DFT results

- MgZnHF3 (Cmcm): DFT-PBEsol unit cell volume (Z = 4) 258.6 Å³
- KNaPdTe2 (Pmmn): DFT-r2SCAN unit cell volume (10 atoms) 300.0 Å³
- HgGeSe (Pmn21): PET-OMat-S (machine-learned potential) (remark: doubtful: it relaxed to a cell whose proportions differ from the given one's by over 8%) unit cell volume (Z = 2) 174.9 Å³
- Pt12LaB6 (Cmc21): DFT-r2SCAN unit cell volume 1069 Å³, number of formula units Z 4
- Y3Ge2Si2 (C2/m): DFT-r2SCAN unit cell volume 297.4 Å³, number of atoms in the cell 14, volume per atom 21.24 Å³
- SnSi2Ge3 (Cm): DFT-PBEsol unit cell volume (12 atoms) 282.6 Å³
- Cu2BaTe2 (P-3m1): DFT (LDA) unit cell volume 126.2 Å³, number of formula units Z 1, volume per atom 25.25 Å³
- Re2EuBSi (Cmcm): PBE+U unit cell volume 336.4 Å³, number of formula units Z 4, volume per atom 16.82 Å³
- AgMgVO4 (Pnma): r2SCANh unit cell volume (Z = 4) 333.5 Å³
- MoNbSi4 (P4/mmm): DFT-r2SCAN unit cell volume 83.82 Å³, number of formula units Z 1, volume per atom 13.97 Å³
- Al7Ge2Si7 (P3m1): DFT-PBEsol unit cell volume (Z = 1) 352.7 Å³
- PbPd (Cmcm): AM05 unit cell volume (Z = 4) 175.8 Å³, volume per atom 21.98 Å³
- PtCoFe2 (P4/mmm): r2SCAN+rVV10 unit cell volume 50.20 Å³, number of formula units Z 1
- BiF3 (Cmcm): DFT (LDA) unit cell volume (16 atoms) 206.8 Å³, volume per atom 12.92 Å³
- AlGeTaO6 (P42nm): DFT-PBEsol unit cell volume 180.5 Å³, number of atoms in the cell 18
- Cu2YSi2 (P4/nmm): DFT-r2SCAN unit cell volume (Z = 2) 156.0 Å³
- orthorhombic NiTiSi (Pnma): PET-OMat-S (machine-learned potential) unit cell volume 158.2 Å³, number of atoms in the cell 12
- PtIn7V7O28(SO4) (P1): r2SCANh unit cell volume 642.2 Å³, number of atoms in the cell 48
- NaPO2 (Imm2): PBE+D3(BJ) unit cell volume 123.8 Å³, number of atoms in the cell 8
- GaAgCs2F6 (Fm-3m): PET-OMAD-S (machine-learned potential) unit cell volume 670.0 Å³, number of formula units Z 4
- HfTe (I41md): vdW-DF3-opt1 unit cell volume 186.5 Å³, number of atoms in the cell 8
- Sn6Ge8Si3C3 (Pm): DFT-PBEsol unit cell volume (Z = 1) 436.6 Å³
- K2Ba10Sb(BO3)6I (I4/mcm): DFT-r2SCAN unit cell volume (152 atoms) 2853 Å³, volume per atom 18.77 Å³
- Sn3ZrS6Se2 (Cm): MACE-MPA-0 (machine-learned potential) unit cell volume (Z = 2) 603.6 Å³
- ZnLi2Ge2Si2 (I-4): DFT-r2SCAN unit cell volume 479.9 Å³, number of formula units Z 4
- Lu2TeS (R-3m): DFT-HSE06 unit cell volume (hexagonal axes) 279.3 Å³, number of formula units Z 3, volume per atom 23.27 Å³
- ZnCd2MgTe4 (P3m1): DFT-PBEsol unit cell volume (8 atoms) 259.7 Å³
- IrRe3 (P63/mmc): DFT-r2SCAN unit cell volume 115.9 Å³, number of atoms in the cell 8
- Cu3Pt3Hf2 (Pmmm): DFT-r2SCAN unit cell volume 121.8 Å³, number of atoms in the cell 8, volume per atom 15.23 Å³
- In2AuSrGe (I4mm): DFT-HSE06 unit cell volume (10 atoms) 247.6 Å³
- GaNaCs2Br6 (Fm-3m): DFT-r2SCAN unit cell volume (40 atoms) 1315 Å³
- Sn2CuAu2Ni (Immm): rev-vdW-DF2 unit cell volume 213.9 Å³, number of atoms in the cell 12, volume per atom 17.83 Å³